Computed values

Crystal & Symmetry & Theory & Remark & Result \\
\hline
rhombohedral MgPb$_4$S$_5$ & R$\bar{3}$m & r²SCAN & - & cell volume (hexagonal axes, Z = 3) 743.9 Å³ \\
monoclinic Si$_4$C$_2$SnGe & Pm & r²SCAN & - & unit cell volume 133.6 Å³; number of formula units Z 1 \\
trigonal Mo$_4$Cr$_4$CN$_7$ & P3m1 & GGA-PBE & doubtful & unit cell volume 146.2 Å³; number of atoms in the cell 16 \\
tetragonal V$_2$NbGa$_2$ & P4/mbm & HSE & - & conventional cell volume 147.7 Å³; number of formula units Z 2 \\
monoclinic Y$_2$Ag$_2$Sn & P2/m & r²SCAN & - & unit-cell volume 118.3 Å³; number of atoms in the cell 5 \\
cubic LiRhBeGe & F$\bar{4}$3m & r²SCAN & - & volume of the conventional unit cell (Z = 4) 192.3 Å³ \\
monoclinic CsNaF$_3$ & C2/m & r²SCAN & - & unit cell volume 387.8 Å³; number of atoms in the cell 20; volume per atom 19.39 Å³ \\
orthorhombic Fr$_2$CoO$_3$ & Cmcm & r²SCAN+U & - & unit-cell volume 566.4 Å³; number of formula units Z 4 \\
MgCd3S4 & P-43m & GGA-PBEsol & - & cell volume V (8 atoms) 193.6 Å³; volume per atom 24.20 Å³ \\
Fe2CoSn & F-43m & GGA-PBEsol & - & cell volume V (16 atoms) 204.7 Å³ \\
rhombohedral Al$_2$W$_5$ & R$\bar{3}$m & GGA-PBEsol & - & cell volume (hexagonal axes) 323.1 Å³; number of atoms in the cell 21 \\
triclinic Na$_2$Hg$_2$O$_2$(O$_2$) & P$\bar{1}$ & r²SCAN & - & unit-cell volume (8 atoms) 119.5 Å³ \\